Computed values

Formula & Symmetry & System & Theory & T_N (magnetic force theorem) [K] \\
\hline
barium iron copper arsenide BaFeCu2As2 & Cmcm & transition: Néel & PBE force theorem, Monte Carlo & 216 \\